| formula | symmetry | system | experimental value | functional | remark | result |
|---|---|---|---|---|---|---|
| Ga$_4$Te$_2$SeS | R3m | - | - | r2SCAN+D3(BJ) | - | lowest optical-branch frequency at the BZ center (negative for an imaginary mode) 18.88 1/cm |
| Y4AuGaO | P21/m | neutral Au-on-Ga antisite, 28-atom cell | - | GGA-PBEsol | - | density of states within about 0.4 eV of the Fermi energy 0.584 states/eV per atom |
| cadmoselite (CdSe) | - | Cd on the Se site, in the growth limit that most favours this defect | - | r2SCAN+rVV10 with HSE06 band edges | - | formation energy for E$_F$ in the middle of the band gap 1.37 eV |
| alpha-Cr$_2$O$_3$ | - | inner-shell 2p3/2 electrons of Cr atoms | - | r2SCAN+U | - | E$_B$ referred to the valence-band maximum (VBM) 576.90 eV |
| KNaGeO3 | Pna21 | - | - | r²SCAN | - | density of states effective mass for electrons 0.44 m_0; effective DOS N$_c$ (T = 300 K) 7.4e+18 cm⁻³; energy separation between the two lowest conduction bands 1.16 eV; m$_h$* 6.3 m_0; DOS effective mass m*$_{DOS}$ (holes) 12 m_0; effective density of states in the valence band at 300 K 1e+21 cm⁻³ |
| CuCoMn4S8 | #216 | - | - | r2SCAN + spin-orbit coupling | - | m$_{orb}$(Cu) for M ∥ a 0.019 Bohr magnetons; m$_{orb}$(Co) for M ∥ a 0.089 Bohr magnetons |
| LaNiPtSn2 | P4/nmm | - | - | r²SCAN | - | Ni–Sn nearest-neighbor distance 2.49 Å; Pt–Sn nearest-neighbor distance 2.70 Å; La–Pt nearest-neighbor distance 3.40 Å |
| BaNi$_5$P$_3$ | Cmcm | - | - | r²SCAN | - | reflectivity at 450 nm 42 %; reflectivity at 550 nm 56 %; reflectivity at 633 nm 55 %; reflectivity at 650 nm 54 % |
| Hf$_4$RuIr$_3$ | I4/mmm | - | - | r²SCAN | - | modulus of elasticity in shear 65.8 GPa; elastic modulus 178 GPa; Poisson coefficient 0.35; crystallographic density D$_x$ 16.6 g/cm³; B 196 GPa; universal anisotropy index A^U 0.03 |
| Pd4Zn2GaSn | P4/mmm | - | - | r²SCAN | - | calculated E$_{gap}$ with SO coupling 0.00 eV |
| RuAgBi$_2$O$_6$ | R3 | - | - | WC | doubtful: it includes the strain energy of another functional's geometry | enthalpy of formation -0.94 eV atom⁻¹ |
| RhPd$_2$Pt$_9$ | P4/mmm | - | - | r²SCAN | - | DOS(E$_F$) (with SOC) 1.62 per eV per atom |
| Pb3SnSe4 | R-3m | -2% biaxial strain in the (0001) plane | - | GGA-PBEsol | - | calculated electronic band gap 0.00 eV |
| 211 MAX phase Nb$_2$AlC | - | - | - | r²SCAN | - | unscreened free-carrier plasma energy ħω_p 4.72 eV; lowest of the three principal unscreened plasma energies 2.41 eV; lowest plasmon excitation energy 19.11 eV; α$_s$ (opaque sample) 48 %; fraction of daylight transmitted by a 10-nm-thick film 31 %; energy width ΔE of the hyperbolic window 0.00 eV |
| SiB$_3$(100) (Imma) covered by Zn$_2$SnO$_4$(001) (Imma) [spinel (100)], lattice match 3 | - | - | - | r2SCAN+rVV10 | - | work of separation 4.61 J/m2; minimum interfacial distance 1.47 Å; interface dipole potential step ΔV -1.38 eV |
| ZrTi4In | Cmmm | - | - | r²SCAN | - | electron occupation of the 4d subshell per zirconium atom 3.3; DOS-weighted average of E − E$_F$ over occupied Zr 4d states -1.43 eV; electron occupation of the 3d subshell per titanium atom 2.9; DOS-weighted average of E − E$_F$ over occupied Ti 3d states -1.19 eV; electron occupation of the 5s subshell per indium atom 1.2; DOS-weighted average of E − E$_F$ over occupied In 5s states -6.26 eV |
| zinc blende GaP | - | Te replacing P complexed with Te replacing P | - | r²SCAN | - | pairing energy ($\mathrm{Te_{P}}^{+}$ + $\mathrm{Te_{P}}^{+}$ -> ($\mathrm{Te_{P}}$–$\mathrm{Te_{P}}$)$^{2+}$, energy cost of separating the pair) -0.34 eV |
| MgZrRu2 | Fm-3m | (110) surface | - | r²SCAN | - | surface energy 2.02 J/m2 |
| ZnCdTe (6.25% Zn)/CdMgTe (68.75% Cd) interface grown on CdTe(110) | - | - | - | HSE06 + spin-orbit coupling | - | CBM of Cd$_{0.6875}$Mg$_{0.3125}$Te relative to Zn$_{0.0625}$Cd$_{0.9375}$Te 0.255 eV; VBM of Zn$_{0.0625}$Cd$_{0.9375}$Te relative to Cd$_{0.6875}$Mg$_{0.3125}$Te 0.204 eV; calculated band gap E$_g$ of Zn$_{0.0625}$Cd$_{0.9375}$Te 1.257 eV; calculated band gap E$_g$ of Cd$_{0.6875}$Mg$_{0.3125}$Te 1.716 eV |
| Rb$_2$ZrCl$_2$F$_4$ | C2/m | - | - | r2SCAN shifted to the HSE06 gap | - | energy at which direct absorption first reaches 1 per micrometre 6.71 eV; calculated absorption onset relative to the band gap 0.05 eV; energy at which direct absorption first reaches 10 per micrometre 6.75 eV; optical absorption coefficient for vertical transitions at a wavelength of 589 nm 0.00 per μm; ideal solar conversion efficiency of a 0.5 micron thick PV cell without phonon-assisted absorption 0.0 % |
| rock salt SrS | Fm-3m | - | static permittivity 9.4 | r2SCAN and r2SCAN+rVV10 | - | static dielectric constant 10.2 |
| NaEuFeH$_6$ | F-43m | - | - | r²SCAN | - | enthalpy of formation -0.38 eV atom⁻¹ |
| CsRbMnCl$_4$ | P2$_1$/m | - | - | r2SCAN+U+rVV10 | - | electron occupation of the 5p subshell per cesium atom 6.0; mean energy of the filled cesium 5p states measured from the valence band edge -6.78 eV; electron occupation of the 4p subshell per rubidium atom 6.0; mean energy of the filled rubidium 4p states measured from the valence band edge -9.43 eV; electron occupation of the 3d subshell per manganese atom 5.2; mean energy of the filled manganese 3d states measured from the valence band edge -2.53 eV |
| MgMoO | P4/nmm | - | - | r²SCAN | - | average volume per atom 11.6 Å³ per atom |
| Al2Se5 | C2/m | electrons | - | r2SCAN + spin-orbit coupling | - | (S²σ/τ)_max at T = 300 K 12 ×10¹⁰ W/(m K² s); (S²σ/τ)_max at T = 600 K 26 ×10¹⁰ W/(m K² s); (S²σ/τ)_max at T = 900 K 33 ×10¹⁰ W/(m K² s) |
| Cu$_2$CdGeSe$_4$(001) (I-42m) covered by SrTiO$_3$(100) (Pm-3m) | - | - | - | r2SCAN+rVV10 | - | work of separation 0.85 J/m2; minimum interfacial distance 1.92 Å; interface dipole potential step ΔV 0.10 eV |
| Ta2N | P-31m | Ge substituting for Ta, 1 in 18 | - | PET-MAD-S 1.6 (machine-learned potential) | - | energy of substitution 3.03 eV |
| NbNi$_2$ | Immm | +3.6% (001) biaxial strain, out-of-plane dimension fixed | - | HSE06 | - | density of states within about 0.2 eV of the Fermi energy 0.497 states/eV per atom; average electron speed at the Fermi level 5.405 10⁵ m/s |
| ye'elimite (Ca$_4$Al$_6$O$_{12}$(SO$_4$)) | I-43m | - | Ca4Al6O12(SO4) (ye'elimite, I4132): refractive index 1.568 (at 589 nm) | r²SCAN | has imaginary modes | optical permittivity ε$_{opt}$ 2.56; n 1.60; double refraction 0.000; normal-incidence reflectivity from ε$_∞$ 0.053; clamped-ion polarisability 30.6 Å³ per formula unit; max. polar LO freq. 1162 1/cm |
| KAlP$_4$O$_{12}$ | C2/m | mobile electrons | - | HSE06 + spin-orbit coupling | - | absolute Seebeck coefficient S(T = 600 K) at doping level N = 1e+18 cm⁻³ -507 μV/K; absolute Seebeck coefficient S(T = 600 K) at doping level N = 1e+19 cm⁻³ -311 μV/K; absolute Seebeck coefficient S(T = 600 K) at doping level N = 1e+20 cm⁻³ -135 μV/K |
| CdHg$_2$S$_2$Se | R3m | -2.25% (0001) biaxial strain, out-of-plane dimension fixed | - | r2SCAN+D4 | doubtful: the gap is so narrow that the bands may be crossed or inverted | calculated direct gap E$_g$,dir 0.119 eV |
| FeAlGe | P4/nmm | +6.75% shear strain between [110] and [001] | - | r²SCAN | without LO-TO splitting | ω$_{max}$(Γ) 367 1/cm |